Computed values

Formula	Symmetry	Functional	Result
C18H16N2O4	P-1	r2SCAN+D3(BJ)	cell volume (Z = 1) 369.7 Å³
AlCsSbI₇	Cm	r2SCAN+rVV10	cell volume (Z = 2) 867.2 Å³
cryolite (sodium hexafluoroaluminate)	-	r2SCAN0	cell volume 226.0 Å³; number of formula units Z 2
MgCs₄P₂	R-3m	r2SCANh	cell volume (hexagonal axes, 21 atoms) 970.2 Å³; volume per atom 46.20 Å³
Ra2YPaO6	R-3	DFT-r2SCAN	cell volume (hexagonal axes, Z = 3) 519.6 Å³
NiAs-type SnIr	-	CHGNet 0.3.0 (machine-learned potential)	cell volume 80.02 Å³; number of atoms in the cell 4; volume per atom 20.01 Å³
sodium hydrogen selenide (NaHSe)	Ama2	DFT-PBEsol	cell volume 297.2 Å³; number of formula units Z 4; volume per atom 24.77 Å³
ZnCoZr	P-62m	DFT-PBEsol	cell volume 133.8 Å³; number of atoms in the cell 9; volume per atom 14.86 Å³
lead iodide (PbI₂)	Pnma	r2SCAN+rVV10	cell volume (12 atoms) 484.7 Å³
NbPu₃Rb₃S₈	R-3m	r2SCAN+rVV10	cell volume (hexagonal axes) 1283 Å³; number of formula units Z 3
SnTiS₄	P3m1	DFT (LDA)	cell volume (Z = 1) 120.0 Å³; volume per atom 19.99 Å³
ZnCu₇Si₂	I4/mmm	DFT-r2SCAN	cell volume 260.6 Å³; number of formula units Z 2
Au₂Pd₇	C2/m	DFT-r2SCAN	cell volume 278.7 Å³; number of atoms in the cell 18
Hg₂SnPb₂Te₅	R3m	DFT-r2SCAN	cell volume (hexagonal axes, 30 atoms) 949.4 Å³
GeSi₄C₅	I-4	PBE+D3(BJ)	cell volume 213.4 Å³; number of formula units Z 2; volume per atom 10.67 Å³
BaMo2O4	Imma	DFT-PBEsol	cell volume 378.3 Å³; number of atoms in the cell 28
In₄PdRh₃	I4/mmm	r2SCAN+rVV10	cell volume (16 atoms) 263.7 Å³; volume per atom 16.48 Å³
FeTiSb₄	P4/nbm	DFT-r2SCAN	cell volume 256.4 Å³; number of formula units Z 2
beta-indium monoselenide	-	r2SCAN+D4	cell volume (Z = 4) 239.6 Å³
AlCuMg	Imma	DFT-r2SCAN	cell volume (12 atoms) 186.7 Å³
antimony tribromide (SbBr₃)	C2/m	PBE+D3(BJ)	cell volume 541.1 Å³; number of atoms in the cell 16
Pb₃S₂Se	P31m	DFT-PBEsol	cell volume (Z = 2) 391.0 Å³
orthorhombic-I hafnium oxide	Pbca	DFT-PBEsol	cell volume (24 atoms) 271.3 Å³
Hf	P6/mmm	PET-OMat-S (machine-learned potential)	cell volume 66.77 Å³; number of atoms in the cell 3